First-principles data

Task: estimate the BEEF-vdW result for cubic SnMnCo$_{2}$ (Fm$\bar{3}$m).
Answer: magnetic moment 5.1 μB per formula unit

Task: estimate the MS2 result for chromium aluminum carbide MAX phase (remark: in its own antiferromagnetic order).
Answer: net moment per formula unit 0.00 μB

Q: What does DFT-PBEsol give for MnRu4Ir (Pm) (remark: another spin order may be lower)?
A: The total magnetic moment is 1.22 μB/formula unit.

Task: estimate the DFT-r2SCAN result for tetragonal Ir$_{9}$Co$_{2}$Fe (P4/mmm).
Answer: total magnetic moment 0.00 μB/formula unit

Q: What does r²SCAN+rVV10 give for Ag2HgGeSeS3 (Pmn21)?
A: The net magnetic moment per formula unit is 0.00 μB.

Task: estimate the DFT-r2SCAN result for monoclinic RuAg$_{2}$SbO$_{6}$ (C2).
Answer: magnetic moment 0.00 μB per formula unit

Task: estimate the DFT-r2SCAN result for trigonal La$_{8}$Ge$_{3}$I$_{8}$ (P$\bar{3}$m1).
Answer: net magnetic moment 0.00 μB per formula unit

Q: What does SOGGA give for tetragonal Fe$_{8}$Mn (I4/mmm)?
A: The total spin moment is 17.75 μB per formula unit.

Q: What does r²SCAN+rVV10 give for rhombohedral NbNI (R$\bar{3}$m)?
A: The magnetic moment per formula unit is 0.00 μB.

Q: What does DFT-r2SCAN give for tetragonal In$_{3}$Y$_{6}$O$_{2}$ (I4/mmm)?
A: The net magnetic moment is 0.00 μB/formula unit.

Q: What does vdW-DF-cx give for Mg8Ir2MnCu (P422, #89) (remark: not the ground state)?
A: The total spin moment is 4.26 μB/formula unit.

Task: estimate the DFT-r2SCAN result for CsCo2F7 (P4/mbm).
Answer: magnetic moment 0.00 μB per formula unit

Task: estimate the DFT-r2SCAN result for tetragonal Ti$_{2}$Ba$_{3}$O$_{7}$ (I4/mmm).
Answer: net magnetic moment per formula unit 0.00 μB

Q: What does DFT-HSE06 give for ErPdAs2 (P4/nmm) (remark: not the ground state)?
A: The magnetic moment is 2.39 μB per formula unit.

Q: What does HSEsol give for rock-salt BaTe (Fm-3m)?
A: The total magnetic moment is 0.00 μB per formula unit.

Q: What does DFT-r2SCAN give for monoclinic GaBeCuSe$_{3}$ (Cc)?
A: The net moment per formula unit is 0.00 μB.

Q: What does DFT-r2SCAN give for Na3LiCu2S3 (P4/nmm)?
A: The magnetic moment is 0.00 μB per formula unit.

Task: estimate the revTPSS result for rhombohedral VCrO$_{3}$ (R32).
Answer: net moment 0.00 μB/formula unit

Q: What does DFT-r2SCAN give for cubic PdMgP (F$\bar{4}$3m)?
A: The net moment is 0.00 μB/formula unit.

Q: What does r²SCAN+rVV10 give for orthorhombic SnCdLi$_{2}$Se$_{4}$ (Pmn2$_{1}$)?
A: The net magnetic moment per formula unit is 0.00 μB.

Task: estimate the revTPSS result for monoclinic MnHg$_{5}$Se$_{2}$Te$_{4}$ (Cm) (remark: another spin order may be lower).
Answer: total magnetic moment 4.98 μB per formula unit

Q: What does r²SCAN+rVV10 give for rhombohedral germanium selenide (R$\bar{3}$m)?
A: The net magnetic moment is 0.00 μB per formula unit.

Task: estimate the DFT-r2SCAN result for cubic Fe$_{21}$Mn$_{2}$B$_{6}$ (Fm$\bar{3}$m).
Answer: magnetic moment 42.16 μB per formula unit

Q: What does PBE+U give for triclinic V$_{2}$CuO$_{4}$ (P$\bar{1}$) (remark: another spin order may be lower)?
A: The net moment per formula unit is 3.00 μB.